Simulation summary

ordered CdI$_{0.5}$Cl$_{1.5}$ (C2/m) by r²SCAN+rVV10 -> E_above_hull 17 meV per atom, atomization energy per atom 2.57 eV atom⁻¹, density 4.50 g cm⁻³, SOC-corrected formation energy -1.227 eV atom⁻¹
RbSr$_4$(BO$_3$)$_3$ (Ama2) by r2SCAN -> E_above_hull 0.0 meV per atom, atomization energy per atom 6.05 eV atom⁻¹, density 4.41 g cm⁻³
KAg3Cd(CN)6 (P312) by r2SCAN -> E_above_hull 311 meV per atom, atomization energy per atom 4.79 eV atom⁻¹, density 3.10 g cm⁻³
UHo3Rb3S8 (#166) by r²SCAN+rVV10 (remark: 4f levels left out) -> E_above_hull 9 meV per atom, density 4.86 g cm⁻³, net non-4f magnetic moment 0.00 μB per formula unit